Computed values

Calculations on Cu6Tc5O16 [C2] with r²SCAN+U+rVV10 yield an average volume per atom of 14 Å3/atom.
With r²SCAN+rVV10 with HSE06 band edges, we obtain for the La(100) [Fm-3m]/BeO(10-10) [P63mc] interface (remark: this method failed a lab check: a barrier's change between two metals on one substrate) an n-type SBH of 3.96 eV and a p-type SBH of 5.63 eV.
With DFT-r2SCAN, we obtain for NpCoBeP2 [I-4m2] a Np 6d projected DOS at the Fermi level (states/eV per Np atom) of 0.29, a Np 5f projected DOS at the Fermi level (states/eV per Np atom) of 0.80, a Co 3d projected DOS at the Fermi level (states/eV per Co atom) of 0.82 and a P 3p projected DOS at the Fermi level (states/eV per P atom) of 0.19.
With r²SCAN+rVV10, we obtain for Sm3WO9B [P63] (remark: 4f levels left out) a calculated energy gap of 3.8 eV.
With r²SCAN shifted to the HSE06 gap, we obtain for ZnMgSi2P4 [I-4] a n(E ⊥ c) at 589 nm of 3.16 and a n (E ∥ c, λ = 589 nm) of 3.18.
Calculations on Rh3Cr [Pm-3m] with DFT-r2SCAN yield a formation energy per atom of -0.2 eV atom⁻¹.
With r²SCAN-L, we obtain for GaPu [Cmmm] a near-Fermi-level density of states (DOS, window half-width ≈ 0.4 eV) of 1.860 states/eV per atom, a spin polarization around the Fermi energy of 72.81 % and a largest on-site spin moment of 5.369 μB.
With r²SCAN+rVV10, we obtain for Sr4AsSe2Cl [I4/mmm] an arsenic electric field gradient (V_zz) of -3.84 ×10²¹ V/m², an arsenic electric field gradient (EFG) asymmetry parameter of 0.00, an absolute value of the nuclear quadrupole coupling constant of arsenic of 28.9 MHz, a frequency of the uppermost As NQR line of 14.5 MHz, a selenium electric field gradient (V_zz) of 1.20 ×10²¹ V/m² and a selenium electric field gradient (EFG) asymmetry parameter of 0.00.
With r²SCAN with HSE06 band edges, we obtain for a vacancy on the phosphorus sublattice (VP) in Ga4As3P [P-43m] (remark: further charges may be stable) a ZPL energy for hole capture by the 0 charge state of 0.85 eV, a reorganisation energy λ for hole capture by a centre of charge 0 of 0.45 eV, an average phonon energy for hole capture in charge state 0 of 14 meV, a lower limit of the Huang-Rhys parameter for hole capture at q = 0 of 32.4, a classical barrier for nonradiative hole capture in charge state 0 of 0.08 eV and an E_em (radiative h⁺ capture, initial charge 0) of 0.39 eV.
Calculations on AgCuCa2 [Amm2] with DFT-r2SCAN yield a small-sphere absorption in water over the 400–700 nm range of 40 μm²/μm³ and a small-sphere absorption in water over the 700–1350 nm range of 6.1 μm²/μm³.
Calculations on Ba2InSn7 [P-4m2] with DFT-r2SCAN yield an absolute value of the nuclear quadrupole coupling constant of indium of 98.0 MHz and a frequency of the uppermost In NQR line of 16.3 MHz.
Calculations on the (100) surface of half-Heusler BiNiY (a half-occupied layer of Ni termination above YBi) with DFT-r2SCAN yield a work function Φ of 3.4 eV.
With r²SCAN with HSE06 band edges, we obtain for TaAl3/β-Ga2O3(001) (remark: this method failed its lab check) an n-type SBH of -0.08 eV and a p-type SBH of 4.27 eV.
Calculations on Sr3Mg9Ag2 [Immm] with DFT-r2SCAN yield a silver electric field gradient (V_zz) of -4.69 ×10²¹ V/m² and a silver electric field gradient (EFG) asymmetry parameter of 0.82.
With r²SCAN+rVV10 with HSE06 band edges, we obtain for Pm on Ni's site in Cs2Ni3S4 [P63/mmc] (in the growth that favours it most) a ΔE_f(q = +1) with the Fermi energy at the VBM of 2.13 eV, a ΔE_f(q = 0) with the Fermi energy at the VBM of 3.54 eV and a ΔE_f(q = -1) with the Fermi energy at the VBM of 5.85 eV.
With DFT-r2SCAN, we obtain for ZnNb [P4/mmm] an absolute value of the nuclear quadrupole coupling constant of zinc of 14.2 MHz and a frequency of the uppermost Zn NQR line of 4.25 MHz.